RuCuC₅N₆O in I4mm, No. 107
functional: DFT-r2SCAN
unit cell volume: 591.1 Å³
number of atoms in the cell: 28
volume per atom: 21.11 Å³

InI₃ in P-3, No. 147
functional: DFT-r2SCAN
volume of the conventional unit cell: 2264 Å³
number of formula units Z: 14
volume per atom: 40.43 Å³

Ce₂PdIn₈ in P4/mmm, No. 123
functional: PET-OMat-S (machine-learned potential)
volume of the conventional unit cell: 276.6 Å³
number of atoms in the cell: 11

Sn₇C in P-43m, No. 215
functional: DFT-r2SCAN
cell volume V (Z = 1): 237.9 Å³

MgO2 in Pa-3
functional: r²SCAN+D3(BJ)-ATM
conventional cell volume: 112.1 Å³
number of atoms in the cell: 12

TlPb₃ in Fm-3m, No. 225
functional: PET-OMat-S (machine-learned potential)
conventional cell volume: 506.7 Å³
number of atoms in the cell: 16

Co2NiSi6 in Cmmm
functional: PET-OMAD-S (machine-learned potential)
volume of the conventional unit cell: 453.1 Å³
number of atoms in the cell: 36
volume per atom: 12.59 Å³

Ni₂₀Zn₃P₆ in Fm-3m, No. 225
functional: DFT-r2SCAN
conventional cell volume (Z = 4): 1305 Å³

MgZn₂Te₃ in P3m1, No. 156
functional: DFT-r2SCAN
volume of the unit cell (Z = 1): 181.5 Å³
volume per atom: 30.26 Å³

KNaGeF₆ in Pnma, No. 62
functional: DFT-r2SCAN
volume of the conventional unit cell: 513.4 Å³
number of atoms in the cell: 36

L12 MnZn₃
functional: TPSS
remark: not the ground state
conventional cell volume (4 atoms): 52.72 Å³

Mn₄FeCo₃ in Immm, No. 71
functional: DFT-r2SCAN
unit cell volume (Z = 2): 193.4 Å³

SbGaNP in Pm, No. 6
functional: DFT-PBEsol
unit cell volume: 148.2 Å³
number of atoms in the cell: 8
volume per atom: 18.52 Å³

PdNi₃Si₄ in Pm, No. 6
functional: DFT-PBEsol
cell volume (8 atoms): 100.2 Å³

K₂Li₄BiSb in Pmm2, No. 25
functional: DFT-r2SCAN
unit cell volume: 226.7 Å³
number of formula units Z: 1
volume per atom: 28.34 Å³

GeSn₉ in R3m, No. 160
functional: PET-OMat-S (machine-learned potential)
unit-cell volume (hexagonal axes, 30 atoms): 1065 Å³
volume per atom: 35.51 Å³

CoNiZrTiO₆ in R3, No. 146
functional: CHGNet 0.3.0 (machine-learned potential)
unit-cell volume (hexagonal axes, Z = 3): 334.3 Å³
volume per atom: 11.14 Å³

Ge2S4F in C2221
functional: r²SCAN+rVV10
conventional cell volume: 2540 Å³
number of atoms in the cell: 112

Ga₂AlP₃ in P3m1, No. 156
functional: DFT-PBEsol
cell volume V: 121.3 Å³
number of formula units Z: 1

Pd₂Te₂SeS in Pm, No. 6
functional: DFT-r2SCAN
cell volume V (6 atoms): 130.4 Å³
volume per atom: 21.74 Å³

P₂Se₅ in Fdd2, No. 43
functional: PET-OMAD-S (machine-learned potential)
conventional cell volume (56 atoms): 1568 Å³
volume per atom: 27.99 Å³

tetrataenite (NiFe)
functional: EAM (force field)
conventional cell volume: 22.67 Å³
number of formula units Z: 1

rock-salt BaTe in Fm-3m, No. 225
functional: rSCAN
cell volume V: 354.3 Å³
number of formula units Z: 4

Hf₄PtCd in C2/m, No. 12
functional: PET-OMat-S (machine-learned potential)
unit cell volume (Z = 2): 247.1 Å³
volume per atom: 20.59 Å³

Cd₂ZnS₃ in Cc, No. 9
functional: DFT-PBEsol
volume of the unit cell: 546.5 Å³
number of atoms in the cell: 24
volume per atom: 22.77 Å³

Cu₂CdPbTe₄ in I-42m, No. 121
functional: AM05
volume of the conventional unit cell (Z = 2): 500.1 Å³

CaPdAu₄ in F-43m, No. 216
functional: HISS
unit-cell volume: 467.7 Å³
number of formula units Z: 4
volume per atom: 19.49 Å³

Sc₂Pt₄AlSi in Amm2, No. 38
functional: DFT-PBEsol
unit-cell volume (Z = 2): 253.7 Å³

W₈NbMo in P-1, No. 2
functional: DFT-r2SCAN
cell volume: 160.5 Å³
number of atoms in the cell: 10

Ti₄BO in P2/m, No. 10
functional: DFT-r2SCAN
volume of the unit cell (Z = 1): 78.47 Å³

Pb₂MgNSb in P4/mmm, No. 123
functional: DFT-PBEsol
unit-cell volume: 112.4 Å³
number of atoms in the cell: 5
volume per atom: 22.47 Å³

ScCl₃ in R-3, No. 148
functional: PBE+D3(BJ)
conventional cell volume (hexagonal axes, 24 atoms): 614.8 Å³